DFT-HSE06 run on stannite Cu2ZnSiTe4 [I-42m, no. 121] finished: unit cell volume = 430.7 Å³, number of formula units Z = 2
DFT-r2SCAN run on FeNiAs4 [P2_1/c, no. 14] finished: unit cell volume (12 atoms) = 190.2 Å³